Pd$_{5}$HgSe (space group P4/mmm, #123), (100) surface, outermost layer Pd$_{2}$Hg, subsurface Pd$_{3}$Se
functional: r2SCAN meta-GGA
WF: 4.6 eV

CaCuBi (space group P63/mmc), (10-12) surface
functional: r²SCAN+rVV10
WF: 3.5 eV